Simulation summary

LaPtSbO6 [P312]
functional: r²SCAN
most intense Raman peak: 678 cm⁻¹
strongest Raman peak area as % of total spectral area: 40
Raman scattering efficiency of the most intense mode: 370 ×10⁻⁹ per cm per sr
total Raman scattering efficiency: 950 ×10⁻⁹ per cm per sr
mean ε_∞: 4.53

Cu₃VSe₂S₂ [Cmm2]
functional: r²SCAN
most intense Raman peak: 287 cm⁻¹
strongest Raman peak area as % of total spectral area: 27
Raman scattering efficiency of the most intense mode: 2200 ×10⁻⁹ per cm per sr
total Raman scattering efficiency: 8000 ×10⁻⁹ per cm per sr
mean ε_∞: 7.31

CaBiO3 [R3]
functional: r²SCAN
most intense Raman peak: 547 cm⁻¹
strongest Raman peak area as % of total spectral area: 68
Raman scattering efficiency of the most intense mode: 39000 ×10⁻⁹ per cm per sr
total Raman scattering efficiency: 57000 ×10⁻⁹ per cm per sr
mean ε_∞: 6.03

Zn₂GeSe₄ [I-4]
functional: r²SCAN
most intense Raman peak: 205 cm⁻¹
strongest Raman peak area as % of total spectral area: 41
Raman scattering efficiency of the most intense mode: 4500 ×10⁻⁹ per cm per sr
total Raman scattering efficiency: 11000 ×10⁻⁹ per cm per sr
mean ε_∞: 7.18